DFT results

crystal, symmetry, theory, cell volume [Å³], number of formula units Z
Cd3Zn5S8, P3m1, GGA-PBEsol, 338.6, 1